DFT results

- SbAsO4 (P21/m): r²SCAN+rVV10 conduction-band mass along the layers 0.87 mₑ, electron effective mass for density of states calculations 2.9 mₑ, effective density of states for electrons at T = 300 K 1.3e+20 per cm³, spacing of the two lowest CBs 0.00 eV, effective mass of holes 0.99 mₑ, in-plane mh* 0.90 mₑ
- AuAlTe2 (Cc): r²SCAN+rVV10 conduction-band mass along the layers 0.36 mₑ, electron effective mass for density of states calculations 0.67 mₑ, effective density of states for electrons at T = 300 K 1.4e+19 per cm³, spacing of the two lowest CBs 0.37 eV, effective mass of holes 0.35 mₑ, in-plane mh* 0.30 mₑ